At the r2SCAN meta-GGA level, the (11-22) surface of As1 Be6 P3 (#164) shows a surface energy of 0.52 J/m².